Computed values

Mg2NiSbO6 (space group #11) | r2SCAN+U shifted to the HSE06 gap | refractive index at 589 nm (at 22° from a): 2.01 | refractive index at 589 nm (at 27° from c): 2.81 | refractive index at 589 nm (along b): 3.36
X2-lutetium monosilicate, Lu_i | hybrid DFT (HSE06) | transition level above valence band (+3/+2): 4.73 eV | transition level below conduction band (+3/+2): 1.53 eV | transition level above valence band (+2/+1): 5.30 eV | transition level below conduction band (+2/+1): 0.95 eV | transition level above valence band (+1/0): 5.66 eV | transition level below conduction band (+1/0): 0.59 eV
RuPdGa2 (space group P4/mmm) | DFT (r2SCAN) (remark: metallic, and in good metals electrons carry most of the heat) | bulk over shear modulus: 2.54 | longitudinal sound speed: 5.29 km/s | transverse sound speed: 2.68 km/s | mean sound speed: 3.01 km/s | Debye temperature: 372 K | minimum lattice thermal conductivity: 1.0 W/(m K)
BaCaMg2Ge2 (space group #164) | hybrid DFT (HSE06) | calculated band gap: 0.00 eV
K2LaBiO4 (space group P2/m) | DFT (r2SCAN) | mean Bader charge (K): 0.81 e | mean Bader charge (La): 2.05 e | mean Bader charge (Bi): 1.77 e | mean Bader charge (O): -1.36 e
NaTlCeCl6 (space group #163) | r2SCAN+rVV10 | calculated least direct gap with spin-orbit coupling: 0.87 eV
PbYF5 (space group C2/c) | DFT (r2SCAN) | energy above hull: 20 meV/atom | cohesive energy: 5.28 eV/atom | density: 6.63 g/cm³ | formation energy with spin-orbit coupling: -3.605 eV/atom
SbO2 (space group P42/mnm) | DFT (r2SCAN) | least plasma energy over polarisations: 4.00 eV | ratio of the second-greatest to the greatest of the three principal plasma energies: 1 | share of sunlight that a flat surface absorbs: 57 % | transmittance of daylight through a film 20 nm thick: 88 %
Co2NiPd (space group #129) | DFT (r2SCAN) | formation energy: 0.04 eV per atom
glassy Ge0.21As0.21S0.58 | r2SCAN+rVV10 (remark: a learned potential made the glass; its conductivities tend to be high) | Cahill-Pohl minimum thermal conductivity at 300 K: 0.35 W/(m K) | Cahill-Pohl minimum thermal conductivity at high temperature: 0.36 W/(m K) | longitudinal speed of sound: 2.75 km/s | transverse speed of sound: 1.54 km/s
Sr2PdPtAl4 (space group #38) | DFT (r2SCAN) | field gradient Vzz (Pd): 7.59 ×10²¹ V/m² | field gradient's asymmetry (Pd): 0.01 | quadrupole coupling size (Pd): 121 MHz | highest NQR line (Pd): 36.4 MHz
LaAg2SnSe4 (space group P2/m) | r2SCAN+rVV10 | states at the Fermi level per eV per atom of its element (Ag 4d): 0.056 | states at the Fermi level per eV per atom of its element (La 5d): 0.12 | states at the Fermi level per eV per atom of its element (La 4f): 0.023 | states at the Fermi level per eV per atom of its element (Sn 5s): 0.31 | states at the Fermi level per eV per atom of its element (Sn 5p): 0.053 | states at the Fermi level per eV per atom of its element (Se 4p): 0.19
glassy silicon-nitrogen (80 at.% Si and 20 at.% N, density 2.373 g/cm³) | r2SCAN with HSE06's shift (remark: a learned potential made the glass; this method failed a lab check: refractive index) | refractive index at 633 nm: 3.816
Co2SnAs (space group #14) | DFT (r2SCAN) | resistivity times mean free path along worst axis: 668 ×10⁻¹⁶ Ω m²
Ba4PdTeI2 (space group #10) | r2SCAN+rVV10 | resistivity times mean free path along worst axis: 152 ×10⁻¹⁶ Ω m² | spin polarisation of current: 27 %
VNb2N3 (space group #8) | DFT-PBEsol | volume: 10.0 Å³ per atom
NaLiY2F8 (space group Cmcm) | DFT (r2SCAN) | energy above hull: 15 meV/atom | cohesive energy: 5.51 eV/atom | density: 3.94 g/cm³
V8Rh (space group I4/mmm) | DFT (r2SCAN) | reflectance (450 nm): 54 % | reflectance (550 nm): 57 % | reflectance (633 nm): 62 % | reflectance (650 nm): 63 %
In3GaPAs3 (space group #156), biaxially strained by -0.75% in the (0001) plane | rMS-RPBEl | energy relative to the unstrained cell: 1.288 meV/atom | mean in-plane stress, positive in tension: -1.130 GPa
Sr6Co(CN2)2N3 (space group #18) | DFT (r2SCAN) | rms displacement at 298 K (C, a): 0.095 Å | rms displacement at 298 K (C, b): 0.092 Å | rms displacement at 298 K (C, c): 0.117 Å | rms displacement at 298 K (N, a): 0.101 Å | rms displacement at 298 K (N, b): 0.116 Å | rms displacement at 298 K (N, c): 0.120 Å
MgNi4O8 (space group #166), temperature: 600 K | r2SCAN+U | median speed (heat carriers along the best direction): 3.9 km/s | median lifetime (heat carriers along the best direction): 5.2 ps
TmBi2O4Br (space group #123) | DFT (r2SCAN) | rms displacement along one axis at 298 K (Tm): 0.076 Å | rms displacement along one axis at 298 K (Bi): 0.074 Å | rms displacement along one axis at 298 K (O): 0.084 Å | rms displacement along one axis at 298 K (Br): 0.119 Å
Rb3YPu2Te6 (space group #12) | hybrid DFT (HSE06) | calculated least direct gap: 1.96 eV
TaMnAl (space group #74), double counting: fixed, kelvin: 600 | r2SCAN+DMFT at 600 K with a fixed double counting | magnetic ions' share of the states at the poorer edge of the gap by DMFT, taken as 0 if there is no gap or a wide band sets it: 0.00 %
Si0.59375Ge0.40625/Si0.96875Ge0.03125 on Si(001) | HSE06 + SOC | electron barrier from the first layer into the second: -0.129 eV | hole barrier from the first layer into the second: 0.396 eV | calculated first layer's gap: 0.831 eV | calculated second layer's gap: 1.10 eV
V6Au (space group #148) | DFT (r2SCAN) | width of hyperbolic range: 0.00 eV | mean interband ε2 from 800 to 2500 nm: 68
CsIn7S9 (space group #59), temperature: 600 K | r2SCAN+rVV10 | lattice thermal conductivity (a): 1.0 W/(m K) | lattice thermal conductivity (b): 0.38 W/(m K) | lattice thermal conductivity (c): 0.56 W/(m K)
Y2MgMnC (space group #123) | DFT (r2SCAN) | volume: 20.3 Å³ per atom
Sr2CdTeO6 (space group #12) | DFT (LDA) | mean electron effective mass: 0.37 electron masses
Co4GaAl3 (space group Pmmm) | DFT (r2SCAN) | field gradient Vzz (Ga): 0.57 ×10²¹ V/m² | field gradient's asymmetry (Ga): 0.25 | quadrupole coupling size (Ga): 2.36 MHz | highest NQR line (Ga): 1.19 MHz
Zr4Rh3Au (space group #44) | DFT (r2SCAN) | calculated band gap with spin-orbit coupling: 0.00 eV
Zn4P6ON12 (space group #217), Zn_N | hybrid DFT (HSE06) (remark: further charges may be stable) | transition level above valence band (+3/+1): 2.28 eV | transition level below conduction band (+3/+1): 2.36 eV | transition level above valence band (+1/-1): 2.97 eV | transition level below conduction band (+1/-1): 1.67 eV | transition level above valence band (-1/-3): 4.55 eV | transition level below conduction band (-1/-3): 0.08 eV